| Formula | Symmetry | System | Method | Remark | Result |
|---|---|---|---|---|---|
| P3121 Te(10-10) on F-43m NbRuSb(110) | - | - | r2SCAN+rVV10 | - | ideal work of separation (W_sep) 1.76 J/m²; d_min (film–substrate) 2.73 Å; interface dipole potential step ΔV 0.72 eV |
| V(NH3)3F3 | P21/c | - | hybrid DFT (HSE06) | - | calculated minimum vertical gap between the valence and conduction bands 3.58 eV |
| Ti-Zn-In compound TiZnIn2 | P4/mmm, tetragonal | - | DFT (r2SCAN) | - | V/N 18.5 Å³ per atom |
| SrPd4Si (strontium palladium silicide) | Pmma, orthorhombic | - | DFT (r2SCAN) | - | plasma frequency ωp 3.54 eV; r.m.s. Fermi speed 5.14 ×10⁵ m/s; resistivity–mean free path product (ρλ) 21.7 ×10⁻¹⁶ Ω m²; min. plasma freq. 2.46 eV; largest intraband plasma frequency 4.22 eV; product of resistivity and electron mean free path along the most favourable axis 17.2 ×10⁻¹⁶ Ω m² |
| Ca2PbZrO6 | R3 | - | DFT (r2SCAN) | - | energy above the convex hull 25 meV per atom; cohesion energy 5.73 eV/atom; volumetric mass density 5.77 g/cm3; formation energy per atom including spin-orbit coupling -2.729 eV/atom |
| monoclinic ZrO2 | P2_1/c, monoclinic | substitutional C on the O site paired with a F interstitial (C_{O}–F_{i}) | DFT (r2SCAN) | C_O–F_i(+2) can rearrange into a lower defect; C_O–F_i(0) can rearrange into a lower defect; the host may rearrange around C_O–F_i(0); C_O–F_i can rearrange into a lower defect | (+2/0) level relative to the valence band maximum 2.19 eV |
| Al1 Ga5 N2 P4 | P3m1, trigonal | (11-20) plane strained biaxially by +0.8% | PET-OMat-S+D3(BJ) (machine-learned potential) | - | strain energy Es 1.388 meV per atom; average of the two in-plane principal stresses (tension taken as positive) 1.597 GPa |
| Ge1 Li1 Sb1 Te3 | P3m1, trigonal | - | r2SCAN+rVV10 | - | volumetric mass density 5.82 g/cm3; E_compound − E_competing phases 34 meV per atom; cohesion energy 2.99 eV/atom |
| YCu6Ga6 | C2/m | neutral Ga vacancy (site 2 of 3), 26-atom cell | SOGGA11 | - | average DOS within approximately ±0.4 eV of the Fermi level 0.330 states/eV per atom |
| Al4 C1 N3 Ti8 | P-3m1, trigonal | - | DFT (r2SCAN) | - | absorption cross section per unit volume of a small sphere in water from 400 to 700 nm 14 μm²/μm³; absorption cross section per unit volume of a small sphere in water from 700 to 1350 nm 6.3 μm²/μm³ |
| Hf3Ta3NbC7 (hafnium tantalum niobium carbide) | P1, triclinic | neutral Nb on the Hf site (Nb_{Hf}) (site 1 of 3), supercell of 28 atoms | r2SCAN+D3(BJ) | - | average DOS within approximately ±0.4 eV of the Fermi level 0.273 states/eV per atom |
| ZnRh2O4 spinel | - | vacant O site (Va_{O}) | hybrid DFT (HSE06) | - | acceptor ionization energy (0/-1) 2.39 eV; (0/-1) level's depth below the conduction band minimum 0.51 eV; (-1/-2) level relative to the valence band maximum 2.63 eV; (-1/-2) level's depth below the conduction band minimum 0.28 eV |
| K2Li4BiSb (potassium lithium bismuth antimonide) | Pmm2, orthorhombic | - | hybrid DFT (HSE06) | - | calculated min. direct gap 1.085 eV |
| In3Ga2P4Sb | R3m | +0.8% biaxial strain in the (0001) plane | hybrid DFT (HSE06) | - | V/N 25.5 Å³ per atom |
| ScGa4AlAs6 (scandium gallium aluminum arsenide) | P3m1, trigonal | - | DFT-PBEsol | doubtful: the cell is unstable against strain in DFT | elastic constant C11 111.4 GPa; elastic constant C12 47.49 GPa; elastic constant C13 37.40 GPa; elastic constant C33 134.8 GPa; elastic constant C44 -18.95 GPa |
| WAlGe (tungsten aluminum germanide) | P3_212, trigonal | - | DFT (r2SCAN) | - | ⟨q_Bader⟩(W) -0.89 e; ⟨q_Bader⟩(Al) 1.76 e; ⟨q_Bader⟩(Ge) -0.86 e |
| columbite MgNb2O6 | - | native Mg interstitial (Mg_{i}), at the defect's most favorable μ limit | r2SCAN with HSE06 band edges | - | E_form (EF at midgap) -0.87 eV |
| BaLa2PdO5 (barium lanthanum palladium oxide) | P4/mbm, tetragonal | - | DFT (r2SCAN) | - | V/N 15.7 Å³ per atom |
| Tl2PtI4Br2 | C2/m | - | r2SCAN+rVV10 | - | ΔE(VB1–VB2) 0.23 eV |
| Rb2CdGaSb2 (rubidium cadmium gallium antimonide) | Ibam, orthorhombic | - | r2SCAN+rVV10 | - | N(EF) with SOC 0.11 per eV per atom |
| Cu2 Ge3 O8 | C2/m, monoclinic | absolute temperature 600 K | DFT (r2SCAN) | - | size of cubic forces relative to harmonic forces in per cent for classical thermal motion 19; 100 × τ_4ph⁻¹/τ_total⁻¹ for heat-carrying modes 7; percentage of lattice thermal conductivity from wave-like tunnelling 13 |
| Ca3PbSe4 (calcium lead selenide) | R-3m, rhombohedral | - | r2SCAN+rVV10 | - | shear modulus μ 34 GPa; Young's modulus of elasticity 85 GPa |
| Ge/Hg0.125Zn0.875Se on GaAs(110) | - | - | HSE06 + spin-orbit coupling | - | valence-band edge of Ge above that of Hg0.125Zn0.875Se 1.249 eV; calculated bandgap of Ge 0.711 eV; calculated bandgap of Hg0.125Zn0.875Se 1.851 eV |
| LaAu3Ge2 (lanthanum gold germanide) | C2/m, monoclinic | - | DFT (r2SCAN) | - | Fermi-level DOS projected onto La 5d orbitals (per eV per La atom) 0.42; Fermi-level DOS projected onto La 4f orbitals (per eV per La atom) 0.091; Fermi-level DOS projected onto Au 5d orbitals (per eV per Au atom) 0.083; Fermi-level DOS projected onto Ge 4s orbitals (per eV per Ge atom) 0.037; Fermi-level DOS projected onto Ge 4p orbitals (per eV per Ge atom) 0.31 |